Calculated properties

CdLi2SiS4 (I-4, #82) | r2SCAN + SOC | hole-band spin splitting: 0.00 meV | k-linear spin-splitting coefficient of the valence band: 0.14 eV Å | magnitude of the conduction-band spin splitting: 0.00 meV
Cu2HfSe3 (P21/m) | r2SCAN + SOC | hole-band spin splitting: 0.00 meV | k-linear spin-splitting coefficient of the valence band: 0.00 eV Å | magnitude of the conduction-band spin splitting: 0.00 meV | spin-splitting coefficient α_CB: 0.00 eV Å
HP-rubidium triborate | r2SCAN + SOC | hole-band spin splitting: 0.00 meV | k-linear spin-splitting coefficient of the valence band: 0.00 eV Å | magnitude of the conduction-band spin splitting: 0.00 meV | spin-splitting coefficient α_CB: 0.00 eV Å
BaBePO4F (Cc, #9) | r2SCAN + SOC | hole-band spin splitting: 19 meV | k-linear spin-splitting coefficient of the valence band: 0.16 eV Å | magnitude of the conduction-band spin splitting: 0.00 meV
cesium barium protactinium sulfide Cs3Ba2PaS6 (C2/m, #12) | r2SCAN + SOC | hole-band spin splitting: 0.00 meV | k-linear spin-splitting coefficient of the valence band: 0.00 eV Å | magnitude of the conduction-band spin splitting: 0.00 meV | spin-splitting coefficient α_CB: 0.00 eV Å
C8H7NO2 (P21, #4) | r2SCAN + SOC | hole-band spin splitting: 0.00 meV | magnitude of the conduction-band spin splitting: 0.00 meV
LaRbGeSe4 (P21, #4) | r2SCAN + SOC | hole-band spin splitting: 14 meV | k-linear spin-splitting coefficient of the valence band: 0.19 eV Å | magnitude of the conduction-band spin splitting: 0.00 meV
intermetallic Ba2AgBi (Fm-3m, #225) | r2SCAN + SOC | hole-band spin splitting: 0.00 meV | k-linear spin-splitting coefficient of the valence band: 0.00 eV Å | magnitude of the conduction-band spin splitting: 0.00 meV | spin-splitting coefficient α_CB: 0.00 eV Å
LiClO4·H2O (C2/c, #15) | r2SCAN + SOC | hole-band spin splitting: 0.00 meV | k-linear spin-splitting coefficient of the valence band: 0.00 eV Å | magnitude of the conduction-band spin splitting: 0.00 meV | spin-splitting coefficient α_CB: 0.00 eV Å
BaPt4P6 (C2/c) | r2SCAN + SOC | hole-band spin splitting: 0.00 meV | k-linear spin-splitting coefficient of the valence band: 0.00 eV Å | magnitude of the conduction-band spin splitting: 0.00 meV | spin-splitting coefficient α_CB: 0.00 eV Å
Sr2H2S (P-3m1) | r2SCAN + SOC | hole-band spin splitting: 0.00 meV | k-linear spin-splitting coefficient of the valence band: 0.00 eV Å | magnitude of the conduction-band spin splitting: 0.00 meV | spin-splitting coefficient α_CB: 0.00 eV Å
Hg2SeO2F2 (P2/c, #13) | r2SCAN + SOC | hole-band spin splitting: 0.00 meV | k-linear spin-splitting coefficient of the valence band: 0.00 eV Å | magnitude of the conduction-band spin splitting: 0.00 meV | spin-splitting coefficient α_CB: 0.00 eV Å
barium zinc silicide Ba3ZnSi2 (P21/c, #14) | r2SCAN + SOC | hole-band spin splitting: 0.00 meV | k-linear spin-splitting coefficient of the valence band: 0.00 eV Å | magnitude of the conduction-band spin splitting: 0.00 meV | spin-splitting coefficient α_CB: 0.00 eV Å
SrCCl (C2/m) | r2SCAN + SOC | hole-band spin splitting: 0.00 meV | k-linear spin-splitting coefficient of the valence band: 0.00 eV Å | magnitude of the conduction-band spin splitting: 0.00 meV | spin-splitting coefficient α_CB: 0.00 eV Å
potassium lanthanum actinium telluride K2LaAcTe4 (P2/m, #10) | r2SCAN + SOC | hole-band spin splitting: 0.00 meV | k-linear spin-splitting coefficient of the valence band: 0.00 eV Å | magnitude of the conduction-band spin splitting: 0.00 meV | spin-splitting coefficient α_CB: 0.00 eV Å
Cs2Pb2Br5F (Amm2) | r2SCAN + SOC | hole-band spin splitting: 10 meV | k-linear spin-splitting coefficient of the valence band: 0.43 eV Å | magnitude of the conduction-band spin splitting: 40 meV | spin-splitting coefficient α_CB: 0.53 eV Å
mercury gallium selenide HgGa2Se2 (R-3m, #166) | r2SCAN + SOC | hole-band spin splitting: 0.00 meV | k-linear spin-splitting coefficient of the valence band: 0.00 eV Å | magnitude of the conduction-band spin splitting: 0.00 meV | spin-splitting coefficient α_CB: 0.00 eV Å
niobium iridium selenide NbIrSe4 (Cm, #8) | r2SCAN + SOC | hole-band spin splitting: 130 meV | magnitude of the conduction-band spin splitting: 4 meV | spin-splitting coefficient α_CB: 0.23 eV Å
Cu2KBr2Cl (Cmcm, #63) | r2SCAN + SOC | hole-band spin splitting: 0.00 meV | k-linear spin-splitting coefficient of the valence band: 0.00 eV Å | magnitude of the conduction-band spin splitting: 0.00 meV | spin-splitting coefficient α_CB: 0.00 eV Å
C30H30O4 (P-1, #2) | r2SCAN + SOC | hole-band spin splitting: 0.00 meV | k-linear spin-splitting coefficient of the valence band: 0.00 eV Å | magnitude of the conduction-band spin splitting: 0.00 meV | spin-splitting coefficient α_CB: 0.00 eV Å
Pa2SCl8 (C2/m) | r2SCAN + SOC | hole-band spin splitting: 0.00 meV | k-linear spin-splitting coefficient of the valence band: 0.00 eV Å | magnitude of the conduction-band spin splitting: 0.00 meV | spin-splitting coefficient α_CB: 0.00 eV Å
SnCd3S2F6 (C2/m, #12) | r2SCAN + SOC | hole-band spin splitting: 0.00 meV | k-linear spin-splitting coefficient of the valence band: 0.00 eV Å | magnitude of the conduction-band spin splitting: 0.00 meV | spin-splitting coefficient α_CB: 0.00 eV Å
potassium gold sulfide KAu3S2 (P-3m1, #164) | r2SCAN + SOC | hole-band spin splitting: 0.00 meV | k-linear spin-splitting coefficient of the valence band: 0.00 eV Å | magnitude of the conduction-band spin splitting: 0.00 meV | spin-splitting coefficient α_CB: 0.00 eV Å
Ag5GaBr8 (I-4m2) | r2SCAN + SOC | hole-band spin splitting: 48 meV | magnitude of the conduction-band spin splitting: 0.00 meV